DFT results

[HSE06] orthorhombic Cs2RbSiF7 [Cmmm]: computed energy gap = 7.8 eV
[r2SCAN] tetragonal Fe4Ni15Zn intermetallic [P4/mmm]: computed energy gap = 0.0 eV
[r2SCAN] WC-type HfS [P-6m2]: computed energy gap = 0.0 eV
[HSE06] cubic copper scandium telluride (Cu3ScTe4) [P-43m]: computed energy gap = 0.0 eV
[HSE06] tetragonal ordered PbS0.2Se0.6Te0.2 [I4mm]: computed energy gap = 0.8 eV
[r2SCAN+rVV10] orthorhombic KAlP2S6 [Fdd2]: computed energy gap = 2.9 eV
[HSE06] monoclinic sodium thallium tungsten oxide (NaTlW2O8) [P2/c]: computed energy gap = 3.9 eV
[HSE06] RbCr(SO4)2 [P-3]: computed energy gap = 5.0 eV
[HSE06] Na2AgAs2 [C2/m]: computed energy gap = 0.0 eV
[r2SCAN+rVV10] trigonal ordered Ta0.5Nb0.5ZrSe3Te [P3m1]: computed energy gap = 0.0 eV
[HSE06] tetragonal ordered Hg0.5Zn0.5Cl [I4/mcm]: computed energy gap = 0.9 eV
[r2SCANh] tetragonal Tl4Sr8PdNb11O39F [P4]: computed energy gap = 2.4 eV
[DD-RSH-CAM with spin-orbit coupling] cubic silver phosphate [P-43n], on the r2SCAN structure: computed energy gap = 3.1 eV
[LDA] rock-salt cadmium telluride [Fm-3m], +1.5% biaxial strain in the (110) plane, other dimensions held: computed energy gap = 0.0 eV [experimental value: unstrained CdTe (zincblende, F-43m): band gap = 1.56 eV (300 K)]
[GW (G0W0@r2SCAN)] orthorhombic Sr3SSe2 [Immm]: computed energy gap = 3.8 eV
[PBEsol+SOC] CrCo2 [P63/mmc]: computed energy gap = 0.0 eV
[HSE06] Cs3CuHg2F9 [C2/m]: computed energy gap = 2.7 eV
[MS-PBEl] trigonal AlSiO3 [P-31m]: computed energy gap = 5.8 eV
[WC] rhombohedral tin silicide (Sn3Si11) [R3m], on the lattice of Ge3Si11: computed energy gap = 0.0 eV
[HISS] tetragonal VCu8 intermetallic [I4/mmm], on the lattice of VRh8: computed energy gap = 0.0 eV
[HSE12s] rhombohedral SrIrZn2 intermetallic [R3m], -1.5% biaxial strain in the (0001) plane: computed energy gap = 0.0 eV
[r2SCAN] CaCu5-type ThCo5: computed energy gap = 0.0 eV
[HSE06] delta-lithium aluminate: computed energy gap = 8.1 eV
[HSE06] Ca4Bi0.467As1.533O [I4/mmm], random substitutional alloy: computed energy gap = 1.8 eV
[BLYP] Sc2Hf2O7 [C2/m]: computed energy gap = 4.3 eV
[HSE06] cubic MgWFe4 intermetallic [F-43m]: computed energy gap = 0.0 eV
[r2SCAN] hexagonal praseodymium ruthenium boride (PrRu3B2) [P6/mmm] (remark: 4f levels left out): computed energy gap = 0.0 eV
[HSE06] orthorhombic lithium yttrium protactinium selenide (LiYPaSe4) [Imma]: computed energy gap = 2.0 eV
[HSE06] monoclinic calcium bismuth oxide (CaBi2O5) [P21/c]: computed energy gap = 2.2 eV
[HSE06] orthorhombic SrCaZnSbAs [Cmc21]: computed energy gap = 0.7 eV
[G0W0@r2SCAN] perovskite lanthanum rhodate, on the r2SCAN structure: computed energy gap = 1.6 eV [experimental value: band gap = 1.6 eV]
[HSE06] trigonal ordered Sn0.5Ge0.5Pb2 [P-3m1], at 3 GPa: computed energy gap = 0.0 eV